Calculated properties

With r²SCAN, we obtain for TiCoBi (F-43m) (remark: signs depend on the cell's orientation) a 41 component of the linear electro-optic tensor r of -1.05 pm/V.
Calculations on VIrGe (No. 216) with r²SCAN (remark: signs depend on the cell's orientation) yield a 41 component of the linear electro-optic tensor r of -1.34 pm/V.
Calculations on Ca₄Ti₄GeSi₃O₂₀ (No. 1) with r²SCAN (remark: signs depend on the cell's orientation) yield a 32 component of the linear electro-optic tensor r of -5.01 pm/V, a 31 component of the linear electro-optic tensor r of 2.64 pm/V, a 42 component of the linear electro-optic tensor r of -2.00 pm/V, a 41 component of the linear electro-optic tensor r of 0.51 pm/V, a 51 component of the linear electro-optic tensor r of -0.40 pm/V and a 33 component of the linear electro-optic tensor r of -0.37 pm/V.
With r²SCAN and r²SCAN+rVV10, we obtain for As₂SO₆ (No. 18) (remark: signs depend on the cell's orientation) a 41 component of the linear electro-optic tensor r of -4.03 pm/V, a 52 component of the linear electro-optic tensor r of -3.01 pm/V and a 63 component of the linear electro-optic tensor r of -0.96 pm/V.
With r²SCAN, we obtain for YWN₃ (No. 40) (remark: signs depend on the cell's orientation) a 23 component of the linear electro-optic tensor r of -3.14 pm/V, a 42 component of the linear electro-optic tensor r of -0.92 pm/V, a 33 component of the linear electro-optic tensor r of 0.57 pm/V, a 51 component of the linear electro-optic tensor r of -0.48 pm/V and a 13 component of the linear electro-optic tensor r of -0.04 pm/V.
Calculations on KSmP₂S₆ (No. 4) with r²SCAN (remark: signs depend on the cell's orientation) yield a 52 component of the linear electro-optic tensor r of -0.13 pm/V and a 63 component of the linear electro-optic tensor r of 0.02 pm/V.
With r²SCAN, we obtain for Al4SnO7 (Pmn21) (remark: signs depend on the cell's orientation) a 33 component of the linear electro-optic tensor r of -2.07 pm/V, a 42 component of the linear electro-optic tensor r of -1.68 pm/V, a 13 component of the linear electro-optic tensor r of -1.34 pm/V, a 51 component of the linear electro-optic tensor r of -1.33 pm/V and a 23 component of the linear electro-optic tensor r of -1.30 pm/V.
With r²SCAN, we obtain for YHfF₇ (No. 4) (remark: signs depend on the cell's orientation) a 41 component of the linear electro-optic tensor r of -0.04 pm/V and a 63 component of the linear electro-optic tensor r of -0.01 pm/V.
Calculations on SrAs₂O₄ (No. 5) with r²SCAN and r²SCAN+rVV10 (remark: signs depend on the cell's orientation) yield a 22 component of the linear electro-optic tensor r of -4.34 pm/V, a 32 component of the linear electro-optic tensor r of 1.37 pm/V, a 12 component of the linear electro-optic tensor r of 0.84 pm/V, a 61 component of the linear electro-optic tensor r of 0.24 pm/V, a 52 component of the linear electro-optic tensor r of -0.24 pm/V and a 43 component of the linear electro-optic tensor r of 0.22 pm/V.